HSE06 + spin-orbit coupling gives electrons in Cu2MgS2 (P-3m1) a peak thermoelectric power factor per relaxation time at 300 K of 1.8 ×10¹⁰ W/(m K² s), a peak thermoelectric power factor per relaxation time at 600 K of 6.2 ×10¹⁰ W/(m K² s) and a peak thermoelectric power factor per relaxation time at 900 K of 20 ×10¹⁰ W/(m K² s).
r²SCAN predicts that tetragonal Y-Mg-Au-Al compound Y2MgAu4Al3 (P-4m2, no. 115) has a volume per atom of 20.0 Å3/atom.